Computed values

| compound | symmetry | theory | remark | result |
|---|---|---|---|---|
| Mg3Ga | Pm-3m | r²SCAN | - | cell volume (Z = 1) 79.98 Å³; volume per atom 20.00 Å³ |
| CsCr2F5 | C2/m | r2SCAN+U | - | cell volume (32 atoms) 542.7 Å³ |
| Cu4Pt | C2/m | EAM (force field) | - | cell volume (Z = 2) 117.2 Å³ |
| OsO4 | C2/c | BLYP | it relaxed far from the starting structure | cell volume 1446 Å³; number of atoms in the cell 20 |
| half-Heusler LiZnAs | F-43m | r²SCAN | - | cell volume 206.4 Å³; number of atoms in the cell 12; volume per atom 17.20 Å³ |
| L12 MnNi3 | Pm-3m | MEAM (force field) | - | cell volume 45.16 Å³; number of atoms in the cell 4 |
| Y2Ru2Zn | Immm | r²SCAN | - | cell volume (Z = 2) 198.6 Å³; volume per atom 19.86 Å³ |
| CdGeN2 | I-42d | PBEsol | - | cell volume 207.6 Å³; number of formula units Z 4; volume per atom 12.98 Å³ |
| ZnTl2SiP4 | I-42m | WC | - | cell volume (Z = 2) 367.1 Å³ |
| MnFe5CoGe | Pm | r²SCAN | doubtful | cell volume 191.2 Å³; number of atoms in the cell 16; volume per atom 11.95 Å³ |
| CaSi | Pnma | r²SCAN | - | cell volume (Z = 4) 189.4 Å³; volume per atom 23.68 Å³ |
| Sn2CGe | I-42d | PBEsol | - | cell volume (Z = 4) 340.9 Å³ |
| MnRu5Al4 | P4/mmm | PBEsol | - | cell volume 130.7 Å³; number of atoms in the cell 10 |
| Hf2ZrMoPb2 | Immm | PBEsol | - | cell volume (12 atoms) 260.2 Å³ |
| ThZrSb | I4/mmm | r2SCAN+rVV10 | - | cell volume (Z = 4) 322.1 Å³ |
| TaIr2Co | Ama2 | r²SCAN | - | cell volume (Z = 4) 223.0 Å³ |